Within PBE+rVV10L, PbAs$_{2}$Se$_{2}$Te$_{2}$ in R$\bar{3}$m is found to have a unit cell volume (hexagonal axes, 21 atoms) of 573.0 Å³ and a volume per atom of 27.28 Å³.

Within AM05, Bi$_{2}$RuFeLa$_{6}$ in R3m is found to have a unit cell volume (hexagonal axes, Z = 3) of 889.2 Å³.

Au$_{2}$BaO$_{2}$ in I4$_{1}$/amd was studied in r2SCAN meta-GGA, where its cell volume V equals 383.0 Å³ and its number of atoms in the cell equals 20.

Within GGA-PBEsol, Pd$_{14}$CoHf$_{4}$Sc in P4/m is found to have a volume of the unit cell of 304.6 Å³, a number of atoms in the cell of 20 and a volume per atom of 15.23 Å³.

Li in Fm-3m was studied in GGA-PBE, where its unit-cell volume equals 80.99 Å³ and its number of atoms in the cell equals 4.

CuCaAs in P$\bar{6}$m2 was studied in SevenNet-0 (machine-learned potential), where its unit-cell volume equals 61.36 Å³ and its number of formula units Z equals 1.

Os$_{2}$N in P6$_{3}$/mmc was studied in HSE06 hybrid DFT, where its unit cell volume (6 atoms) equals 66.54 Å³.

IrNiCl$_{6}$ in C2 was studied in r2SCAN+rVV10, where its volume of the unit cell equals 345.1 Å³, its number of formula units Z equals 2 and its volume per atom equals 21.57 Å³.

Sr2Ti3O8 in C2/m was studied in r2SCAN meta-GGA, where its unit-cell volume equals 345.8 Å³ and its number of atoms in the cell equals 26.

Sn$_{2}$PdLa in Cmcm was studied in r2SCAN meta-GGA, where its cell volume V equals 405.9 Å³ and its number of formula units Z equals 4.

Within rVV10, Al2NP in P-6m2 is found to have a volume of the unit cell (4 atoms) of 84.89 Å³.

Within TM, SbGa$_{2}$Al$_{2}$N$_{5}$ in R3m is found to have a cell volume V (hexagonal axes) of 356.2 Å³ and a number of formula units Z of 3.

Within PET-OMat-S (machine-learned potential), Hg4Zn4SeSTe6 in P1 is found to have a unit cell volume (16 atoms) of 497.2 Å³.

Zr2WVO8 in Cmmm was studied in WC, where its cell volume (Z = 2) equals 284.9 Å³ and its volume per atom equals 11.87 Å³.

Within r2SCAN meta-GGA, AlNbZrC in P$\bar{3}$m1 is found to have a unit cell volume of 127.4 Å³ and a number of atoms in the cell of 8.

Within MACE-MPA-0 (machine-learned potential), CrPt2Pd in P4/mmm is found to have a unit cell volume of 60.29 Å³ and a number of atoms in the cell of 4.